Simulation summary

Calculations on CoGaSn (F-43m, No. 216) with PBEsol+DMFT yield a Sommerfeld coefficient γ of 6.027 mJ/(mol K²).

With PBEsol+DMFT, we obtain for YNbSi (I4/mmm, No. 139) a Sommerfeld coefficient γ of 10.617 mJ/(mol K²).